{"formula": "triclinic C17H15BF2N2O2", "sg": "P-1", "xc": "r²SCAN+rVV10", "per-atom electron population of the occupied C(2p) states": 2.8, "mean energy of the filled carbon 2p states measured from the valence band edge [eV]": -5.23, "per-atom electron population of the occupied H(1s) states": 0.7, "mean energy of the filled hydrogen 1s states measured from the valence band edge [eV]": -6.08, "per-atom electron population of the occupied B(2p) states": 1.0, "mean energy of the filled boron 2p states measured from the valence band edge [eV]": -7.69}
{"formula": "MnNi4Zn", "sg": "C2/m", "xc": "DFT-r2SCAN", "per-atom electron population of the occupied Mn(3d) states": 5.7, "occupied Mn 3d band center relative to the Fermi level [eV]": -2.68, "per-atom electron population of the occupied Ni(3d) states": 8.9, "occupied Ni 3d band center relative to the Fermi level [eV]": -1.89, "per-atom electron population of the occupied Zn(3d) states": 9.9, "occupied Zn 3d band center relative to the Fermi level [eV]": -7.44}